First-principles data

formula & symmetry & method & remark & result \\
\hline
RuCoIrPtSi8 & Pmm2 & PET-OMat-S (machine-learned potential) & - & unit-cell volume 180.1 Å³; number of atoms in the cell 12; volume per atom 15.01 Å³ \\
lead manganese oxide PbMn$_2$O$_6$ & P$\bar{3}$1m & r2SCAN+rVV10 & - & unit-cell volume (Z = 1) 95.40 Å³ \\
manganese molybdenum nitride Mn$_2$MoN & P$\bar{6}$m2 & PBEsol & - & unit-cell volume 41.19 Å³; number of formula units Z 1; volume per atom 10.30 Å³ \\
Sb$_2$P$_3$N$_7$ & C2/c & r2SCAN & - & unit-cell volume 568.8 Å³; number of formula units Z 4; volume per atom 11.85 Å³ \\
CaTiO3 & P4mm & rigid-ion Morse (force field) & doubtful & unit-cell volume (Z = 1) 56.97 Å³ \\
gallium tantalum telluride GaTaTe$_2$ & P$\bar{6}$m2 & r2SCAN & - & unit-cell volume (4 atoms) 98.32 Å³ \\
KTa$_2$O$_4$F$_3$ & I4/mmm & r2SCAN+rVV10 & - & unit-cell volume (Z = 2) 253.0 Å³ \\
neodymium molybdenum nitride NdMoN$_3$ & R3c & r2SCAN & - & unit-cell volume (hexagonal axes, 30 atoms) 384.6 Å³ \\
Sn2Si4C5Ge & Pm & PBEsol & - & unit-cell volume (Z = 1) 158.5 Å³ \\
MgFePd6 & I4mm & PET-OMat-S (machine-learned potential) & - & unit-cell volume (16 atoms) 242.4 Å³; volume per atom 15.15 Å³ \\
UCd intermetallic & P4/mmm & HSE06 & doubtful: it relaxed to a cell whose proportions differ from the given one's by over 8% & unit-cell volume (2 atoms) 46.30 Å³ \\
NbS & R-3m & r2SCAN & - & unit-cell volume (hexagonal axes) 284.0 Å³; number of formula units Z 9; volume per atom 15.78 Å³ \\
aluminum gallium magnesium oxide AlGaMgO$_4$ & R3m & LDA & - & unit-cell volume (hexagonal axes, Z = 3) 213.7 Å³ \\
SnB$_2$TiSe$_6$ & R$\bar{3}$ & PBEsol & - & unit-cell volume (hexagonal axes, Z = 3) 680.2 Å³; volume per atom 22.68 Å³ \\
Mg$_3$Bi$_2$ (magnesium bismuthide) & C2/m & PBEsol & - & unit-cell volume 275.3 Å³; number of atoms in the cell 10 \\
cesium rubidium nickel fluoride Cs$_4$Rb$_3$Ni$_2$F$_{11}$ & I4mm & r2SCAN+U & - & unit-cell volume 796.0 Å³; number of atoms in the cell 40 \\
BiSeI (bismuth selenoiodide) & Pnma & r2SCAN+rVV10 & - & unit-cell volume (12 atoms) 423.0 Å³ \\
La$_3$Sn intermetallic & Pm$\bar{3}$m & r2SCAN+rVV10 & - & unit-cell volume (4 atoms) 125.7 Å³; volume per atom 31.43 Å³ \\
Gd2ScAlO6 & P4/mmm & PBE & - & unit-cell volume 118.0 Å³; number of atoms in the cell 10 \\
Ti$_3$Sn intermetallic & Pm$\bar{3}$n & MACE-MPA-0 (machine-learned potential) & - & unit-cell volume (8 atoms) 142.9 Å³ \\
lutetium cobalt germanide Lu$_5$Co$_4$Ge$_{10}$ & P4/mbm & r2SCAN & - & unit-cell volume 644.9 Å³; number of formula units Z 2 \\
Ti$_3$Ir intermetallic & Fm$\bar{3}$m & PBEsol & - & unit-cell volume (Z = 4) 239.8 Å³ \\
AgGaSn intermetallic & I4mm & MACE-MPA-0 (machine-learned potential) & - & unit-cell volume (6 atoms) 129.9 Å³ \\
TiCoSi & Pnma & r2SCAN & - & unit-cell volume 154.4 Å³; number of atoms in the cell 12; volume per atom 12.87 Å³ \\
indium tin sulfide InSn$_2$S$_4$ & R$\bar{3}$m & r2SCAN & - & unit-cell volume (hexagonal axes) 501.7 Å³; number of atoms in the cell 21; volume per atom 23.89 Å³ \\
CaAc4Se7 & Cm & r2SCAN+rVV10 & - & unit-cell volume 762.7 Å³; number of atoms in the cell 24; volume per atom 31.78 Å³ \\
Mg3Pd3InSb2 & P3m1 & r2SCAN & - & unit-cell volume (Z = 1) 188.0 Å³ \\
ScAlO3 & R32 & MACE-MPA-0 (machine-learned potential) & - & unit-cell volume (hexagonal axes) 309.8 Å³; number of atoms in the cell 30; volume per atom 10.33 Å³ \\
AgBiTe$_2$ (silver bismuth telluride) & R$\bar{3}$m & r2SCAN+rVV10 & - & unit-cell volume (hexagonal axes, 12 atoms) 348.4 Å³ \\
ZrTiNbN3 & Imm2 & r2SCAN & - & unit-cell volume (Z = 2) 129.6 Å³; volume per atom 10.80 Å³ \\
V$_2$W intermetallic & C2/m & vdW-DF3-opt2 & - & unit-cell volume (12 atoms) 167.9 Å³; volume per atom 13.99 Å³ \\
FeIrPd$_2$ intermetallic & P4/mmm & r2SCAN & - & unit-cell volume 56.48 Å³; number of formula units Z 1 \\